First-principles data

crystal; space group; functional; result
silver mercury aluminum oxide Ag15Hg2Al15O32; R-3m; hybrid DFT (HSE06); volume of the conventional unit cell (hexagonal axes, Z = 3) 2177 Å³
cadmium palladium arsenide CdPd5As; P4/mmm; MACE-MPA-0 (machine-learned potential); "volume of the conventional unit cell 116.2 Å³; number of formula units Z 1"